Computed values

rhombohedral Ca1 In2 O6 Sn1 in R3 / r²SCAN (remark: signs depend on the cell's orientation) / piezoelectric constant e$_{11}$: -0.26 C/m² / piezoelectric constant e$_{14}$: 0.06 C/m² / piezoelectric constant e$_{15}$: 0.09 C/m² / piezoelectric constant e$_{22}$: 0.05 C/m² / piezoelectric constant e$_{31}$: 0.04 C/m² / piezoelectric constant e$_{33}$: 0.01 C/m²
monoclinic Ge1 In2 Te4 Y1 in P2/m / r²SCAN+rVV10 (remark: metallic, and in good metals electrons carry most of the heat) / bulk modulus divided by modulus of rigidity: 1.83 / longitudinal wave velocity: 3.48 km/s / transverse sound velocity: 1.96 km/s / v$_{m}$: 2.18 km/s / Debye temperature: 208 K / amorphous limit of the lattice thermal conductivity: 0.42 W m⁻¹ K⁻¹
Na2Li5Sn4 in R-3m / r²SCAN / 5s-projected local density of states at the Fermi level per eV per tin atom: 0.048 / 5p-projected local density of states at the Fermi level per eV per tin atom: 0.43
orthorhombic C$_{4}$H$_{14}$F$_{5}$InN$_{2}$ in Ibam / r²SCAN+rVV10 / average Bader charge of N: -1.16 e / average Bader charge of H: 0.24 e / average Bader charge of In: 2.20 e / average Bader charge of C: 0.16 e / average Bader charge of F: -0.79 e
HfTiAs2 in P-3m1 / r²SCAN / 5d-projected local density of states at the Fermi level per eV per hafnium atom: 0.48 / 3d-projected local density of states at the Fermi level per eV per titanium atom: 0.87 / 4s-projected local density of states at the Fermi level per eV per arsenic atom: 0.004 / 4p-projected local density of states at the Fermi level per eV per arsenic atom: 0.048
monoclinic F1 O4 Tm3 in C2/c, temperature: 300 / Boltzmann equation in r²SCAN / orientationally averaged κ$_{lat}$ at 300 K from r2SCAN: 6.71 W m⁻¹ K⁻¹ / r2SCAN BTE phonon thermal conductivity κ$_{ph}$ in the direction of poorest heat conduction at 300 K: 6.55 W m⁻¹ K⁻¹ / r2SCAN Boltzmann-transport lattice thermal conductivity anisotropy (highest/lowest direction) at 300 K: 1.05 / mean relative phonon linewidth at 300 K (r2SCAN): 2.1 % / fractional contribution of intermode tunnelling to κ$_{ph}$ at T = 300 K from the phonon Boltzmann equation in r2SCAN: 11.24 %
triclinic Mg8 N16 Sn7 Ti1 in P1 / r²SCAN (remark: without LO-TO splitting) / highest-frequency Γ mode without LO–TO splitting: 734 cm-1
monoclinic Bi1 Br4 In1 in C2/c / r²SCAN+rVV10 / Bi-site V$_{zz}$: 8.24 ×10²¹ V/m² / electric field gradient asymmetry η at the bismuth nucleus: 0.27 / Bi quadrupolar coupling magnitude: 84.1 MHz / highest ν$_{NQR}$(Bi): 13.9 MHz / In-site V$_{zz}$: 3.26 ×10²¹ V/m² / electric field gradient asymmetry η at the indium nucleus: 0.63
tetragonal Br1 Cs2 F6 Fe1 in I4/mmm / r²SCAN / lattice parameter a: 7.033 Å / c lattice constant: 8.061 Å / ρ: 4.294 g/cm^3 / average nearest-neighbour interatomic distance: 2.192 Å / shortest Cs–X distance (X in the first shell): 3.256 Å / maximum distance from Cs to its first-shell neighbors: 3.517 Å
Fe3Ni5 in R-3m / PBEsol / isotropic aggregate V$_{S}$: 3.298 km/s / Debye temperature from elastic wave velocities: 498.2 K
orthorhombic Mo2 N2 Ru1 V1 in Amm2 / PBEsol / enthalpy of formation: -0.3 eV atom⁻¹
MgZrPtZn in F-43m / r²SCAN / enthalpy of formation: -0.7 eV atom⁻¹